| crystal | symmetry | method | remark | result |
|---|---|---|---|---|
| Y$_{18}$Cu$_6$TiSi$_5$S$_{42}$ | No. 146 | HSEsol | - | net magnetic moment 0.00 μB per formula unit |
| Zr3Nb6Ga | P4mm | PBE | - | net moment per formula unit 0.00 μB |
| HoScCF$_2$ | No. 156 | r2SCAN | 4f moments left out | total spin moment per formula unit 0.00 μB |
| Ti$_9$PbSi$_2$C$_6$ | No. 194 | r2SCAN | - | total spin moment 0.00 μB per formula unit |
| CoBiO$_3$ | No. 221 | r2SCAN | - | magnetic moment 0.00 μB per formula unit |
| NiCoTe$_4$ | No. 10 | r2SCAN | - | magnetic moment 0.00 μB/formula unit |
| Ca6AlFeO2 | Fm-3m | MGGAC | doubtful; another spin order may be lower | net magnetic moment 5.0 μB/formula unit |
| SiAs2O7 | P21 | r2SCAN | - | magnetic moment 0.00 μB/formula unit |
| Co5AsO8 | C2/m | r²SCAN+U | - | magnetic moment 0.00 μB/formula unit |
| SnPTe$_3$ | No. 148 | r2SCAN | - | magnetic moment 0.00 μB per formula unit |
| Zr$_2$TiTe$_4$ | No. 12 | r²SCAN+rVV10 | - | total magnetic moment per formula unit 0.00 μB |
| Mn$_2$N | No. 136 | HSE06 | other calculations of this phase find no net moment | net moment 6.89 μB/formula unit |
| ScCo$_3$P$_2$ | No. 191 | r2SCAN | - | total magnetic moment per formula unit 0.21 μB |
| Co$_2$AlSi | No. 225 | PBEsol | - | net moment 1.12 μB/formula unit |
| ZrNbWN5 | P21/c | r2SCAN | - | magnetic moment 0.00 μB per formula unit |
| TiMnIr$_6$ | No. 187 | PBEsol | another spin order may be lower | M$_{tot}$ per f.u. 0.63 μ_B |
| YAlC | No. 63 | r2SCAN | - | magnetic moment 0.00 μB/formula unit |
| RuCoCuAl | P4mm | vdW-DF | another spin order may be lower | total magnetic moment 1.36 μB per formula unit |
| CuNiSe$_4$ | No. 14 | r2SCAN | - | total spin moment per formula unit 0.00 μB |
| FeMn$_2$Ti$_2$O$_8$ | No. 64 | PBE+U | another spin order may be lower | net magnetic moment 4.00 μB per formula unit |
| IrOsSi₂Ta₂ | Pmc2₁ | PBE | - | M$_{tot}$ per f.u. 0.00 μ_B |
| WMoNi2Ir2 | P21/m | LDA | - | net magnetic moment 0.00 μB per formula unit |
| Ce$_2$RhIn$_8$ | No. 123 | r2SCAN | - | net magnetic moment 0.00 μB/formula unit |
| FePd$_3$Ni$_2$ | No. 10 | HSE12 | doubtful: it relaxed to a cell whose proportions differ from the given one's by over 8%; another spin order may be lower | magnetic moment 6.12 μB per formula unit |